Simulation summary

| Formula | Symmetry | System | Method | Sommerfeld coefficient γ [mJ/(mol K²)] |
|---|---|---|---|---|
| Co2Ni3Cu | P4/mmm | - | PBEsol+DMFT | 115.92 |
| LaNiRuAl2 | P4/nmm | - | PBEsol+DMFT | 8.690 |
| Ti2FeIr2PdZn2 | P-4m2 | - | PBEsol+DMFT | 4.160 |
| hexagonal TiSe | P-6m2 | constrained to the ZrSe lattice | PBEsol+DMFT | 1.102 |
| rhombohedral Ta₁₂Cr(10-11) slab | R-3m | film thickness 9.2 Å | PBEsol+DMFT | 37.09 |
| tetragonal TiGeTe | P4/nmm | constrained to the HfGeTe lattice | PBEsol+DMFT | 2.541 |
| tetragonal Co₂PtAl₃ | P4/mmm | - | PBEsol+DMFT | 5.466 |
| orthorhombic Mo₂Ag₃Co₃ | Amm2 | - | PBEsol+DMFT | 26.416 |
| tetragonal FeRh₂Al₄ | I4/mmm | - | PBEsol+DMFT | 11.697 |
| trigonal Pt₂PdSe₆ | P-31m | - | PBEsol+DMFT | 5.076 |
| tetragonal Ta₄NiP(101) slab | P4/mcc | film thickness 5.7 Å | PBEsol+DMFT | 19.980 |
| HfNbS2Te2 | P2/m | - | PBEsol+DMFT | 9.918 |
| tetragonal VPd₂Ag | I4/mmm | constrained to the VPd₂Cu lattice | PBEsol+DMFT | 27.604 |
| cubic Ti₆Ga₂C | Fm-3m | - | PBEsol+DMFT | 71.091 |
| tetragonal WCo₂Ni(100) slab | I-4m2 | film thickness 7.1 Å | PBEsol+DMFT | 34.380 |
| Ti6O | P-31m | -3.6% biaxial strain in the (11-20) plane, other dimensions held | PBEsol+DMFT | 13.937 |